Simulation summary

r2SCAN+rVV10 run on Cu₂GeS₃ (010)/LiC (101) stack, coincidence cell 2 finished: ideal work of separation = 0.564 J m⁻², minimum distance across the interface d_min = 1.95 Å, interface dipole potential = 1.35 eV
r2SCANh run on Ag₂InGaSSe₃ (P1) finished: computed E_g^dir = 1.395 eV
HSE06 hybrid DFT run on Mo dopant on the interfacial Ti site of the TiSi(101)/Si(001) contact, 1.69×10¹⁴/cm² (remark: an idealized interface; the same calculation in r2SCAN failed its lab check) finished: Schottky barrier height for electrons = 0.52 eV, p-type SBH = 0.64 eV
r2SCAN meta-GGA run on Sr4CdF10 (I4/m) finished: Bader partial charge averaged over Sr sites = 1.72 e, Bader partial charge averaged over Cd sites = 1.54 e, Bader partial charge averaged over F sites = -0.84 e
G₀W₀@r2SCAN (with r2SCAN's spin-orbit coupling added) run on RbZnSb (P63/mmc) finished: computed G0W0+SOC direct band gap = 1.15 eV, computed G0W0+SOC direct–fundamental gap difference = 0.00 eV
r2SCAN+SOC run on RhPd₈ (I4/mmm), neutral missing Pd atom (next to 11 Pd and 1 Rh), rhodium-rich, 27 atoms/cell (remark: doubtful: it includes the strain energy of another functional's geometry) finished: defect formation enthalpy ΔH_f = 1.38 eV
r2SCAN with the coupling to phonons run on ScFeSi3 (I4mm), spin-orbit: if heavy finished: Sommerfeld coefficient γ (r2SCAN, SOC-corrected where applicable) = 6.48 mJ/(mol K²)
r2SCAN meta-GGA run on BaSc₂F₈ (C2/m), 300 K finished: lattice thermal conductivity along the a axis within a single 100 nm grain = 2.9 W m⁻¹ K⁻¹, lattice contribution to the thermal conductivity along b within one grain of size 100 nm = 2.3 W m⁻¹ K⁻¹, c-axis κ_ph within one 100 nm crystallite = 3.1 W m⁻¹ K⁻¹